Simulation summary

According to r2SCAN+U, VCrGa$_2$O$_6$ [R3] has a stiffness coefficient c$_{11}$ of 374 GPa, a stiffness coefficient c$_{12}$ of 191 GPa, a stiffness coefficient c$_{13}$ of 149 GPa, a stiffness coefficient c$_{33}$ of 343 GPa, a stiffness coefficient c$_{44}$ of 63.5 GPa and a stiffness coefficient c$_{14}$ of 24.3 GPa.
According to r²SCAN, C15 Mo$_2$Zr has a vibrational free energy at 50 K of 33 meV/atom, a vibrational free energy at 100 K of 30 meV/atom, a vibrational free energy at 200 K of 14 meV/atom, a vibrational free energy at 298 K of -13 meV/atom, a vibrational free energy at 600 K of -139 meV/atom and a vibrational free energy at 1000 K of -366 meV/atom.
According to r²SCAN, PdLa$_2$Si [Amm2] has a bulk modulus B$_0$ of 58 GPa.
According to r²SCAN, Zr4FeRh [I422] has an average interband dielectric loss factor ε″ over the 800–2500 nm band of 60.